First-principles data

iridium sesquisulfide in Pbcn by HSEsol -> unit-cell volume 305.0 Å³, number of formula units Z 4
CsNaOsO4 in I-4 by SCAN+rVV10 -> unit cell volume 315.8 Å³, number of atoms in the cell 14, volume per atom 22.56 Å³
MgCd2MnTe4 in Pmm2 by r²SCAN+rVV10 -> unit cell volume (8 atoms) 266.8 Å³, volume per atom 33.35 Å³
SnGe4Pb in P3m1 by r²SCAN -> unit cell volume (Z = 1) 166.9 Å³
Cs8PdI6 in Pm-3m by r²SCAN+rVV10 -> unit cell volume 733.6 Å³, number of atoms in the cell 15, volume per atom 48.91 Å³
W2Ru5Cu in Amm2 by HSE -> unit-cell volume (Z = 2) 218.2 Å³, volume per atom 13.63 Å³
BaSrUCoO6 in F-43m by MACE-MPA-0 (machine-learned potential) -> volume of the unit cell (Z = 4) 590.6 Å³
LuAu4Sn in P6/mmm by HSEsol -> conventional cell volume (Z = 1) 117.7 Å³
Nb2ZrTiN4 in P4mm by GGA-PBEsol -> cell volume 84.63 Å³, number of formula units Z 1, volume per atom 10.58 Å³
BaAu4Bi4 in I4/m by GGA-PBEsol -> unit cell volume 489.4 Å³, number of formula units Z 2, volume per atom 27.19 Å³
TlP4N7 in Pmn21 by r²SCAN -> cell volume V (24 atoms) 285.6 Å³
antimony sulfide in P-3m1 by PET-OMat-S+D3(BJ) (machine-learned potential) -> unit cell volume (5 atoms) 120.7 Å³
La2Ag4TlCd in P4/mmm by r²SCAN -> unit cell volume 188.5 Å³, number of formula units Z 1
α-tetrafluoromethane in C2/c by BEEF-vdW (remark: doubtful: the pseudopotential, basis or grid may have caused an error) -> unit cell volume (Z = 4) 263.6 Å³, volume per atom 13.18 Å³
Mg2Cd3TeS4 in Cmc21 by r²SCAN -> volume of the unit cell (40 atoms) 1035 Å³
GaAlO3 in Cm by PET-MAD-S 1.6 (machine-learned potential) -> unit cell volume (20 atoms) 198.8 Å³
RhMn3Ag2 in Pm by HSE (remark: doubtful) -> unit-cell volume (Z = 1) 98.45 Å³, volume per atom 16.41 Å³
Ag4PdNiSn2 in P-4m2 by PET-OMat-S (machine-learned potential) (remark: doubtful: it relaxed to a cell whose proportions differ from the given one's by over 8%) -> unit cell volume (8 atoms) 142.5 Å³
WHfO4 in Cmmm by PET-OMat-S (machine-learned potential) (remark: doubtful: it relaxed to a cell whose proportions differ from the given one's by over 8%) -> unit cell volume 150.8 Å³, number of atoms in the cell 12
Ta4ZnGaC2 in P-6m2 by r²SCAN -> unit cell volume 113.8 Å³, number of formula units Z 1
CsCuO in I4/mmm by r²SCAN -> volume of the unit cell 587.3 Å³, number of atoms in the cell 24
MgAg2GeTe4 in I-42m by HSE -> volume of the unit cell (16 atoms) 512.9 Å³
selenium in Pm-3m by PBE+D3(BJ) -> conventional cell volume (1 atom) 21.77 Å³
CH5NTeZn in Pbca by r²SCAN+rVV10 -> unit-cell volume (Z = 8) 874.8 Å³, volume per atom 12.15 Å³
LaFe2Si3 in Cmcm by r²SCAN -> cell volume V (24 atoms) 368.2 Å³, volume per atom 15.34 Å³
TaNbIr5Zn2 in C2/m by r²SCAN -> volume of the conventional unit cell 2128 Å³, number of atoms in the cell 144, volume per atom 14.78 Å³
C16H14N2O6S2 in P21/c by r²SCAN+rVV10 -> unit cell volume 803.2 Å³, number of atoms in the cell 80, volume per atom 10.04 Å³
Ti5B2C4 in R-3m by GGA-PBE -> unit-cell volume (hexagonal axes, Z = 3) 321.8 Å³, volume per atom 9.750 Å³
Ge2Si in P2/m by PET-MAD-S 1.6 (machine-learned potential) -> cell volume (12 atoms) 262.4 Å³, volume per atom 21.87 Å³
RuNiSi4 in R-3m by GGA-PBE -> conventional cell volume (hexagonal axes, 18 atoms) 260.7 Å³, volume per atom 14.49 Å³
Rh4Au in I4/m by PET-MAD-S 1.6 (machine-learned potential) -> unit cell volume 144.6 Å³, number of formula units Z 2
BaCa2Al2Ga2 in R-3m by GGA-PBEsol -> cell volume V (hexagonal axes, Z = 3) 553.9 Å³